Calculated properties

At the r²SCAN+rVV10 level, Rb2Ge2O5 (R32) shows a phonon energy ħω below which 90% of the lattice screening arises of 106 meV.